{"formula": "zinc-blende GaAs", "sg": "No. 216", "case": "gallium antisite on the arsenic site adjacent to a magnesium-for-gallium substitution (Ga_As–Mg_Ga)", "xc": "HSE06", "binding energy of the complex for (Ga_As–Mg_Ga)^3+ formed from Ga_As^1+ + Mg_Ga^1- + 3 h⁺ (energy released on pairing) [eV]": 0.71, "binding energy of the complex for (Ga_As–Mg_Ga)^0 formed from Ga_As^1+ + Mg_Ga^1- (energy released on pairing) [eV]": 0.65, "binding energy of the complex for (Ga_As–Mg_Ga)^1- formed from Ga_As^0 + Mg_Ga^1- (energy released on pairing) [eV]": 0.58, "binding energy of the complex for (Ga_As–Mg_Ga)^2- formed from Ga_As^1- + Mg_Ga^1- (energy released on pairing) [eV]": -0.28}
{"formula": "MnPt2Al4", "sg": "R-3m", "case": "(01-15) surface", "xc": "r2SCAN", "surface energy γ [J/m2]": 1.36}
{"formula": "triclinic ordered In0.5Ga1.5O3", "sg": "No. 2", "lab value": "In0.5Ga1.5O3 (alloy): band gap 4.55 eV (film)", "xc": "HSE06", "calculated E_gap [eV]": 3.76}
{"formula": "orthorhombic ordered Ba0.5Sr0.5LaAg4", "sg": "No. 71", "xc": "PET-MAD-S 1.6 (machine-learned potential)", "lowest optical-branch frequency at the BZ center (negative for an imaginary mode) [cm⁻¹]": 38.08}
{"formula": "rhombohedral SnP2S6", "sg": "No. 146", "xc": "PBEsol, with the gap widened to HSE06's", "electronic dielectric constant with a scissor shift to the HSE06 band gap": 6.1, "static relative permittivity εr with the bandgap opened to match HSE06": 10.2}
{"formula": "triclinic CsCuMnBr6", "sg": "No. 1", "xc": "r2SCAN+U+rVV10", "calculated min. direct gap [eV]": 0.44}
{"formula": "rhombohedral Tl(IO3)3", "sg": "No. 148", "xc": "r2SCAN and r2SCAN+rVV10", "total (electronic + ionic) dielectric constant": 14.8}
{"formula": "orthorhombic WRh2Ir", "sg": "No. 40", "xc": "r2SCAN", "ωp [eV]": 4.32, "Fermi velocity vF (rms) [×10⁵ m/s]": 3.82, "ρ0λ product [×10⁻¹⁶ Ω m²]": 11.1, "smallest principal plasma frequency [eV]": 4.25, "ħω_p (max) [eV]": 4.42, "resistivity scaling figure of merit ρλ for the best axis [×10⁻¹⁶ Ω m²]": 10.6}
{"formula": "HfSn2S6", "sg": "C2/m", "xc": "MACE-MPA-0+D3(BJ) (machine-learned potential)", "lowest optical-branch frequency at the BZ center (negative for an imaginary mode) [cm⁻¹]": 44.51}
{"formula": "Pd5Ni4", "sg": "Immm", "xc": "r2SCAN", "volume [A^3/atom]": 13.3}
{"formula": "cubic TaMnFeGa", "sg": "No. 216", "xc": "r2SCAN", "bulk modulus K [GPa]": 156}
{"formula": "monoclinic HgGaPaO5", "sg": "No. 15", "xc": "r2SCAN", "hole effective mass at 5° from [10−1] [mₑ]": 0.88, "m*h,b [mₑ]": 8.3, "hole effective mass at 6° from [101] [mₑ]": 19}